crystal & space group & method & result \\
\hline
Ca3Y2UAs6 & C2/m & r2SCAN+rVV10 & arsenic 4p occupation number per atom 4.1; centre of gravity of the occupied As 4p states with respect to the top of the valence band -1.38 eV \\
Pd8PtTe2 & C2/m & DFT-r2SCAN & palladium 4d occupation number per atom 9.3; band center ε_4d − EF of occupied Pd states -2.72 eV; platinum 5d occupation number per atom 9.1; band center ε_5d − EF of occupied Pt states -2.56 eV; tellurium 5s occupation number per atom 1.7; band center ε_5s − EF of occupied Te states -12.44 eV \\